Compound & Symmetry & Theory & Result \\
\hline
Ga$_{6}$RhCa$_{2}$ & C2/m, No. 12 & r²SCAN & interband ε2 (0.5 eV) 47; interband ε2 (0.75 eV) 42; interband ε2 (1 eV) 51; interband ε2 (1.25 eV) 42; interband ε2 (1.5 eV) 31; interband ε2 (2 eV) 27 \\
Al$_{4}$Cu$_{9}$Sr & I4/mcm, No. 140 & r²SCAN & interband ε2 (0.5 eV) 136; interband ε2 (0.75 eV) 72; interband ε2 (1 eV) 39; interband ε2 (1.25 eV) 22; interband ε2 (1.5 eV) 13; interband ε2 (2 eV) 11 \\
Rh$_{5}$BaP$_{3}$ & Cmcm, No. 63 & r²SCAN & interband ε2 (0.5 eV) 59; interband ε2 (0.75 eV) 43; interband ε2 (1 eV) 31; interband ε2 (1.25 eV) 26; interband ε2 (1.5 eV) 23; interband ε2 (2 eV) 22 \\
AgPd$_{9}$La$_{2}$ & P4/mmm, No. 123 & r²SCAN & interband ε2 (0.5 eV) 29; interband ε2 (0.75 eV) 24; interband ε2 (1 eV) 19; interband ε2 (1.25 eV) 18; interband ε2 (1.5 eV) 20; interband ε2 (2 eV) 17 \\
AuP$_{3}$ & Pmmn, No. 59 & r²SCAN & interband ε2 (3 eV) 17; interband ε2 (5 eV) 7.2 \\
Y2Rh5InSi2 & P4/mbm & r²SCAN & interband ε2 (0.5 eV) 48; interband ε2 (0.75 eV) 35; interband ε2 (1 eV) 32; interband ε2 (1.25 eV) 24; interband ε2 (1.5 eV) 23; interband ε2 (2 eV) 17 \\
Cu$_{3}$Ni & Pnma, No. 62 & r²SCAN & interband ε2 (0.5 eV) 46; interband ε2 (0.75 eV) 40; interband ε2 (1 eV) 35; interband ε2 (1.25 eV) 35; interband ε2 (1.5 eV) 29; interband ε2 (2 eV) 19 \\
AlSc$_{3}$Ge$_{2}$ & Immm, No. 71 & r²SCAN & interband ε2 (0.5 eV) 21; interband ε2 (0.75 eV) 23; interband ε2 (1 eV) 22; interband ε2 (1.25 eV) 18; interband ε2 (1.5 eV) 19; interband ε2 (2 eV) 16 \\
YNi4P2 & P42/mnm & r²SCAN & interband ε2 (0.5 eV) 106; interband ε2 (0.75 eV) 51; interband ε2 (1 eV) 29; interband ε2 (1.25 eV) 24; interband ε2 (1.5 eV) 19; interband ε2 (2 eV) 13 \\
Sr2Ir4ZnGe3 & P-4m2 & r²SCAN & interband ε2 (3 eV) 10; interband ε2 (5 eV) 5.2 \\
La3Au9Ga2 & Immm & r²SCAN & interband ε2 (3 eV) 8.7; interband ε2 (5 eV) 7.1 \\
ZnRh$_{9}$Mo$_{2}$ & P4/mmm, No. 123 & r²SCAN & interband ε2 (3 eV) 23; interband ε2 (5 eV) 6.7 \\